Calculated properties

[r²SCAN] titanium manganese iron silicide (Ti7MnFe16Si8) (I4mm): cell volume (64 atoms) = 717.4 Å³
[r²SCAN+rVV10] Mo2Sb3P2 (Pmm2): unit cell volume = 298.1 Å³, number of atoms in the cell = 14
[r²SCAN+U+rVV10] sodium lithium iron oxide (Na2Li3Fe5O10) (Pna21): volume of the conventional unit cell = 949.6 Å³, number of formula units Z = 4
[GGA-PBEsol] CdHg3SeTe3 (R3m): unit cell volume (hexagonal axes) = 793.7 Å³, number of formula units Z = 3
[r²SCAN] RbTlI2 (R-3m): unit-cell volume (hexagonal axes, 12 atoms) = 567.5 Å³, volume per atom = 47.29 Å³
[optPBE-vdW] CuNiSn4 intermetallic (R-3m): unit cell volume (hexagonal axes, Z = 3) = 400.7 Å³
[GAM] cadmium bromide (CdBr2) (I-42d): volume of the unit cell (12 atoms) = 453.1 Å³, volume per atom = 37.76 Å³
[r²SCAN] NaBi2 intermetallic (Fd-3m): conventional cell volume (24 atoms) = 824.2 Å³